ScAm2TaO6 (P21/c) was studied in r2SCAN, where its Ta–O nearest-neighbor distance equals 2.01 Å, its Sc–O nearest-neighbor distance equals 2.11 Å and its Am–O nearest-neighbor distance equals 2.48 Å.
YAgOS (Pcca) was studied in r2SCAN, where its bulk modulus under hydrostatic loading equals 80.9 GPa.
Within r2SCAN, Fe3N3H2 (Cm) is found to have a maximum local magnetic moment of 3.24 μB, a spontaneous magnetization of 0.00 T, an absolute value of the spin polarization at E_F of 0.00 % and a ferromagnetic stabilization energy relative to the lowest competing magnetic order of -297 meV per magnetic atom.
Within r2SCAN, the Cr2Ba3S6(11-20) surface (R-3c) (terminated by 2 Ba, with 2 S beneath) is found to have a vertical relaxation of surface barium (negative towards the centre of the slab) of -0.23 Å.
Within r2SCAN+rVV10, Mn2Ga3Se6 (C2/m) is found to have a shear modulus G of 19 GPa and a Young's modulus (Y) of 48 GPa.
Within r2SCAN, AlGa2La2 (C2/m) is found to have a La 5d contribution to N(E_F) in states per eV per La atom of 0.66, a La 4f contribution to N(E_F) in states per eV per La atom of 0.066, a Ga 4s contribution to N(E_F) in states per eV per Ga atom of 0.026, a Ga 4p contribution to N(E_F) in states per eV per Ga atom of 0.28 and an Al 3p contribution to N(E_F) in states per eV per Al atom of 0.13.
Within r2SCAN, Pt4Ba2Sb3As (P-4m2) is found to have a 450 nm reflectance of 35 %, a 550 nm reflectance of 47 %, a 633 nm reflectance of 53 % and a 650 nm reflectance of 54 %.
A sheet of WReSe4 was studied in TASK, where its density of states within about 0.4 eV of the Fermi energy equals 0.364 states/eV per atom.